Computed values

- NaTi₂Cl₉ (space group P6₃/m), temperature: 300: r2SCAN+U+rVV10 maximum directional κ_L at 300 K from the r2SCAN+U phonon Boltzmann transport equation 0.83 W/m-K, orientation-averaged κ_ph at 300 K with all elements monoisotopic (Boltzmann transport, r2SCAN with a Hubbard U correction) 0.64 W/m-K, 4-phonon to total scattering rate ratio τ_4ph⁻¹/τ_tot⁻¹ for heat-carrying modes (phonon BTE, r2SCAN+U, 300 K) 23.7 %, MFP above which phonons contribute half of κ_L at 300 K from the Boltzmann transport equation with r²SCAN+U 3.8 nm, κ_L along a at 300 K (BTE, r2SCAN+U) 0.54 W/m-K, lattice thermal conductivity along the b axis at 300 K (BTE, r2SCAN+U) 0.54 W/m-K